Calculated properties

With r2SCAN meta-GGA, we obtain for USr2Rb2O6 (space group C2/m) a d_NN(U–O) of 2.09 Å, a d_NN(Sr–O) of 2.49 Å and a d_NN(Rb–O) of 2.90 Å.
With r2SCAN+rVV10, we obtain for C16H11NO3 (space group P-1) a d_NN(H–N) of 1.03 Å, a d_NN(C–H) of 1.08 Å, a d_NN(C–O) of 1.22 Å and a distance between nearest carbon atoms of 1.38 Å.
With r2SCAN meta-GGA, we obtain for Ni2ZnSi (space group Fm-3m) a d_NN(Ni–Si) of 2.44 Å and a d_NN(Ni–Zn) of 2.44 Å.
With r2SCAN meta-GGA, we obtain for Hg2Th (space group P63/mmc) a distance between nearest mercury atoms of 2.88 Å and a d_NN(Th–Hg) of 3.21 Å.
With r2SCAN meta-GGA, we obtain for Cu4Dy3Si4 (space group Immm) a distance between nearest silicon atoms of 2.40 Å, a d_NN(Cu–Si) of 2.44 Å, a d_NN(Dy–Si) of 2.91 Å and a d_NN(Dy–Cu) of 2.93 Å.
Calculations on Pd2CuNaF8 (space group C2/m) with r2SCAN+U yield a d_NN(Cu–F) of 1.91 Å, a d_NN(Pd–F) of 1.95 Å and a d_NN(Na–F) of 2.18 Å.
With r2SCAN meta-GGA, we obtain for Zn3Ag2La2 (space group C2/m) a distance between nearest zinc atoms of 2.55 Å, a d_NN(Ag–Zn) of 2.74 Å and a d_NN(La–Ag) of 3.10 Å.
Calculations on La3Ir2Ga4 (space group C2/m) with r2SCAN meta-GGA yield a d_NN(Ir–Ga) of 2.49 Å, a d_NN(La–Ir) of 3.08 Å and a d_NN(La–Ga) of 3.18 Å.
With r2SCAN meta-GGA, we obtain for In11Sr28 (space group Imm2) a d_NN(Sr–In) of 3.34 Å.
With r2SCAN+U, we obtain for RaCrAs2O8 (space group C2/m) a d_NN(As–O) of 1.66 Å, a d_NN(Cr–O) of 1.84 Å and a d_NN(Ra–O) of 2.82 Å.
With r2SCAN meta-GGA, we obtain for AuCuRb2F8 (space group Immm) a d_NN(Cu–F) of 1.75 Å, a d_NN(Au–F) of 1.93 Å and a d_NN(Rb–F) of 2.74 Å.
Calculations on Zr2Ti2GaC3 (space group P63/mmc) with r2SCAN meta-GGA yield a d_NN(Ti–C) of 2.12 Å, a d_NN(Zr–C) of 2.29 Å and a d_NN(Ti–Ga) of 2.84 Å.
Calculations on Sc4N (space group C2/c) with r2SCAN meta-GGA yield a d_NN(Sc–N) of 2.19 Å.
Calculations on PbTe2 (space group I4/mcm) with r2SCAN+rVV10 yield a distance between nearest tellurium atoms of 2.77 Å and a d_NN(Pb–Te) of 3.38 Å.
With r2SCAN+U, we obtain for BiFe6O26P6 (space group Pm) a d_NN(P–O) of 1.50 Å, a d_NN(Fe–O) of 1.85 Å and a d_NN(Bi–O) of 2.25 Å.
Calculations on GaAg2Ca4 (space group R-3m) with r2SCAN meta-GGA yield a d_NN(Ca–Ag) of 3.11 Å and a d_NN(Ca–Ga) of 3.14 Å.
Calculations on Li2CdSb (space group Fm-3m) with r2SCAN meta-GGA yield a d_NN(Li–Cd) of 2.93 Å and a d_NN(Li–Sb) of 2.93 Å.
With r2SCAN+rVV10, we obtain for AmTc2O8 (space group P-3m1) a d_NN(Tc–O) of 1.70 Å and a d_NN(Am–O) of 2.34 Å.
Calculations on Ba2Ru3O10H (space group P212121) with r2SCAN meta-GGA yield a d_NN(O–H) of 0.97 Å, a d_NN(Ru–O) of 1.81 Å and a d_NN(Ba–O) of 2.69 Å.
Calculations on RhNa2F5 (space group Cmcm) with r2SCAN meta-GGA yield a d_NN(Rh–F) of 1.95 Å and a d_NN(Na–F) of 2.20 Å.
Calculations on Al2WV6 (space group P-31m) with r2SCAN meta-GGA yield a distance between nearest aluminum atoms of 2.60 Å, a distance between nearest vanadium atoms of 2.60 Å and a distance between nearest tungsten atoms of 2.60 Å.
With r2SCAN+U, we obtain for distorted trirutile Ta2CrO6 a d_NN(Ta–O) of 1.95 Å and a d_NN(Cr–O) of 2.05 Å.
With r2SCAN meta-GGA, we obtain for Fe2TiHf (space group Cmcm) a d_NN(Ti–Fe) of 2.57 Å and a d_NN(Hf–Fe) of 2.60 Å.
With r2SCAN meta-GGA, we obtain for IrSrBa2O6 (space group Fm-3m) a d_NN(Ir–O) of 1.92 Å, a d_NN(Sr–O) of 2.36 Å and a d_NN(Ba–O) of 3.04 Å.